{"compound": "ZrFe6Ge6", "space_group": "P6/mmm", "method": "r2SCAN", "ε_2^inter(0.5 eV)": 67, "ε_2^inter(0.75 eV)": 51, "ε_2^inter(1 eV)": 45, "ε_2^inter(1.25 eV)": 31, "ε_2^inter(1.5 eV)": 25, "ε_2^inter(2 eV)": 25}
{"compound": "La2Ni5Cu5", "space_group": "Pmmm", "method": "r2SCAN", "ε_2^inter(0.5 eV)": 55, "ε_2^inter(0.75 eV)": 71, "ε_2^inter(1 eV)": 50, "ε_2^inter(1.25 eV)": 42, "ε_2^inter(1.5 eV)": 31, "ε_2^inter(2 eV)": 20}
{"compound": "PdZn3Al12", "space_group": "P4/mmm", "method": "r2SCAN", "ε_2^inter(3 eV)": 10, "ε_2^inter(5 eV)": 2.6}
{"compound": "tetragonal Sc3Ru2Sn", "space_group": "P4/mmm, No. 123", "method": "r2SCAN", "ε_2^inter(0.5 eV)": 19, "ε_2^inter(0.75 eV)": 16, "ε_2^inter(1 eV)": 27, "ε_2^inter(1.25 eV)": 30, "ε_2^inter(1.5 eV)": 39, "ε_2^inter(2 eV)": 19}
{"compound": "orthorhombic Sr2NiAu", "space_group": "Amm2, No. 38", "method": "r2SCAN", "ε_2^inter(0.5 eV)": 20, "ε_2^inter(0.75 eV)": 26, "ε_2^inter(1 eV)": 18, "ε_2^inter(1.25 eV)": 18, "ε_2^inter(1.5 eV)": 17, "ε_2^inter(2 eV)": 14}
{"compound": "tetragonal Ag2Sn2Bi", "space_group": "P4/mbm, No. 127", "method": "r2SCAN", "ε_2^inter(0.5 eV)": 157, "ε_2^inter(0.75 eV)": 121, "ε_2^inter(1 eV)": 74, "ε_2^inter(1.25 eV)": 58, "ε_2^inter(1.5 eV)": 43, "ε_2^inter(2 eV)": 24}
{"compound": "orthorhombic NiAlSi", "space_group": "Pnma, No. 62", "method": "r2SCAN", "ε_2^inter(3 eV)": 21, "ε_2^inter(5 eV)": 9.6}
{"compound": "tetragonal Y3Ru2Sn", "space_group": "P4/mmm, No. 123", "method": "r2SCAN", "ε_2^inter(0.5 eV)": 13, "ε_2^inter(0.75 eV)": 16, "ε_2^inter(1 eV)": 35, "ε_2^inter(1.25 eV)": 42, "ε_2^inter(1.5 eV)": 24, "ε_2^inter(2 eV)": 16}
{"compound": "LaRh2In2", "space_group": "P4/nmm", "method": "r2SCAN", "ε_2^inter(3 eV)": 8.0, "ε_2^inter(5 eV)": 5.9}
{"compound": "monoclinic Y6SnP2Te3", "space_group": "C2/m, No. 12", "method": "r²SCAN+rVV10", "ε_2^inter(0.5 eV)": 15, "ε_2^inter(0.75 eV)": 7.0, "ε_2^inter(1 eV)": 4.5, "ε_2^inter(1.25 eV)": 6.3, "ε_2^inter(1.5 eV)": 8.3, "ε_2^inter(2 eV)": 8.0}
{"compound": "orthorhombic La2Pd2Al", "space_group": "Immm, No. 71", "method": "r2SCAN", "ε_2^inter(3 eV)": 8.5, "ε_2^inter(5 eV)": 8.3}
{"compound": "Zr5NbRh4", "space_group": "P4/mmm", "method": "r2SCAN", "ε_2^inter(3 eV)": 13, "ε_2^inter(5 eV)": 13}